1. Cd3Al5 (P2/m): GGA-PBEsol volume of the conventional unit cell (Z = 1) 148.8 Å³
2. otavite (CdCO3): LDA volume of the conventional unit cell (hexagonal axes, Z = 6) 334.1 Å³